Calculated properties

Q: What does DFT-r2SCAN give for the (100) surface of rock-salt ThC (Fm-3m) (remark: on (100), next to C and Th)?
A: The dissociative adsorption barrier of gas-phase N₂ (r2SCAN) is 0.54 eV and the N₂ dissociated-state energy with the fragments next to each other (r2SCAN meta-GGA) is -2.21 eV.